Crystal, Space group, Method, Result
L12 CdPt₃, -, r2SCAN+rVV10, unit-cell volume (Z = 1) 63.96 Å³
LaNiP, P6₃/mmc, r²SCAN, volume of the conventional unit cell (Z = 4) 229.9 Å³
wurtzite MgTe, P63mc, HSE, unit-cell volume 134.7 Å³; number of atoms in the cell 4; volume per atom 33.68 Å³
Cu₃AgZn₂Zr₂Se₈, C2, PET-OMat-S (machine-learned potential), conventional cell volume (32 atoms) 779.9 Å³; volume per atom 24.37 Å³
AuTl, P63/mmc, r²SCAN, volume of the conventional unit cell (12 atoms) 290.8 Å³; volume per atom 24.23 Å³
PbSi₆C₄Ge₃, R3m, GGA-PBE, "volume of the unit cell (hexagonal axes, 42 atoms) 636.4 Å³"
Ti₂MoFe₆, R3̄m, GGA-PBEsol, volume of the conventional unit cell (hexagonal axes) 641.5 Å³; number of formula units Z 6
CuPt-ordered GaAlAs₂, R3m, PET-OMAD-S+D3(BJ) (machine-learned potential), volume of the unit cell (hexagonal axes) 265.7 Å³; number of formula units Z 3
LaCrC₂, Pnma, r²SCAN, volume of the unit cell 231.5 Å³; number of atoms in the cell 16
NbAl, Cm, BEEF-vdW, cell volume 203.0 Å³; number of formula units Z 6
HfNbN₂, P6₃/mmc, optPBE-vdW, volume of the unit cell (8 atoms) 90.57 Å³
orthorhombic Bi2Se3, Pnma, r2SCAN+rVV10, volume of the unit cell (Z = 4) 602.0 Å³; volume per atom 30.10 Å³
marcasite-type OsP₂, -, r²SCAN, conventional cell volume (Z = 2) 88.68 Å³; volume per atom 14.78 Å³
SnSiGe₂, R3m, GGA-PBEsol, unit cell volume (hexagonal axes) 594.4 Å³; number of atoms in the cell 24
BeW₂N₄, R3m, r²SCAN, cell volume (hexagonal axes) 192.8 Å³; number of formula units Z 3; volume per atom 9.180 Å³
ScGa₃O₆, P2₁/m, HSE, unit cell volume (Z = 2) 223.0 Å³
CrNi₄, I4/m, MACE-MPA-0 (machine-learned potential), conventional cell volume (Z = 2) 110.8 Å³
Ag₂Pd₂O₇, Fd3̄m, GGA-PBEsol, volume of the unit cell 978.6 Å³; number of formula units Z 8
Cu₂GaAlS₄, I4̄, r²SCAN, volume of the conventional unit cell (16 atoms) 295.5 Å³; volume per atom 18.47 Å³
CuAlHf₂N₄, P3m1, r²SCAN, cell volume V (Z = 1) 97.84 Å³
In₄PAs₂Sb, R3m, r2SCAN+D4, unit cell volume (hexagonal axes) 698.6 Å³; number of formula units Z 3
IrPt₄Cu₇Au₂Ga₂, P2/m, r²SCAN, unit cell volume (16 atoms) 220.6 Å³; volume per atom 13.79 Å³
α-quartz GeO₂, P3₁21, GGA-PBEsol, unit-cell volume (9 atoms) 122.6 Å³
K₂CuGa₃Se₆, C2/c, optB88-vdW, unit cell volume 2560 Å³; number of formula units Z 8